DFT results

| Crystal | Space group | Theory | Remark | Total magnetic moment [μB per formula unit] |
|---|---|---|---|---|
| Sr6Mn2Fe2O13 | P4/mmm | r2SCAN+U | - | 0.00 |
| RhNaF6 | R-3 | r2SCAN+D3(BJ) | other calculations of this phase find no net moment | 2.0 |
| AlGe3MoN5 | P63mc | r²SCAN | - | 0.00 |
| Ti2O3 | Pbcn | r²SCAN | - | 2.0 |
| Ta2Ti2N5 | C2/m | r²SCAN | - | 0.00 |
| Ni3Fe2Mn | Pmmm | GGA-PBEsol | another spin order may be lower | 8.00 |
| Pd2MgCa6Sr | Fm-3m | GGA-PBEsol | - | 0.00 |
| CaEuNBr | R3m | r²SCAN | - | 7.0 |